Calculated properties

Crystal & Space group & Case & Theory & γ [mJ/(mol K²)] & lab value \\
\hline
monoclinic Ca₂Ru₂N₃ & No. 12 & - & PBEsol+DMFT & 11.648 & - \\
tetragonal Zr₄TiZn & No. 123 & - & PBEsol+DMFT & 20.058 & - \\
hexagonal cobalt carbodiimide (CoCN₂) & No. 194 & - & PBEsol+DMFT & 4.584 & - \\
Co & Fm-3m & -2% uniaxial strain along [001] & PBEsol+DMFT & 11.62 & unstrained Co (hex, P63/mmc): Sommerfeld coefficient 4.7 mJ/(mol K²) \\
monoclinic Co₄Ni₃Ag & No. 10 & - & PBEsol+DMFT & 180.16 & - \\
orthorhombic Ni₈Sn₂Sb & No. 71 & - & PBEsol+DMFT & 22.53 & - \\
Co₃PtNi₂ & - & thin film exposing the (100) face, ≈11-Å-thick layer, indices in the ordered crystal's lattice basis & PBEsol+DMFT & 133.80 & - \\
tetragonal NaBaNb₂O₆ & No. 123 & - & PBEsol+DMFT & 6.15 & - \\
trigonal ruthenium sesquisilicide (Ru₂Si₃) & No. 164 & - & PBEsol+DMFT & 7.395 & - \\
orthorhombic NbPtAu & No. 63 & (001) slab, 4.6 Å thick film & PBEsol+DMFT & 7.296 & - \\
cubic AgNiP & No. 216 & - & PBEsol+DMFT & 6.315 & - \\
NbCo3Ni2 & P4/mmm & - & PBEsol+DMFT & 85.68 & - \\
tetragonal Ba₂RuSnO₆ & No. 123 & - & PBEsol+DMFT & 25.35 & - \\
orthorhombic NbHfAl & No. 74 & - & PBEsol+DMFT & 6.870 & - \\
monoclinic Ni₂AgS₄ & No. 10 & under 9 GPa & PBEsol+DMFT & 5.950 & - \\
tetragonal MgRh₄ZnGa₂ & No. 123 & P4/mmm ordering, 100% unlike pairs & PBEsol+DMFT & 5.680 & - \\
Ir8Co & I4/mmm & (100) surface, 8.0 Å film & PBEsol+DMFT & 30.483 & - \\
tetragonal TiGeTe & No. 129 & - & PBEsol+DMFT & 1.614 & - \\
tetragonal La₅CoSn & No. 123 & - & PBEsol+DMFT & 21.252 & - \\
orthorhombic ZnNi₅ & No. 65 & +3% axial strain in the [100] direction & PBEsol+DMFT & 65.76 & - \\
RhPtGe & F-43m & - & PBEsol+DMFT & 2.670 & - \\
tetragonal Co₄Al₃Ge & No. 123 & under biaxial strain of -1% in the (001) plane & PBEsol+DMFT & 26.000 & - \\
monoclinic niobium diphosphide (NbP₂) & No. 12 & - & PBEsol+DMFT & 0.303 & - \\
orthorhombic MoIr & No. 65 & - & PBEsol+DMFT & 4.404 & - \\